{"formula": "tetragonal CsCdIn₃", "sg": "I4mm", "xc": "r2SCAN+rVV10", "net magnetic moment per formula unit [μB]": 0.00}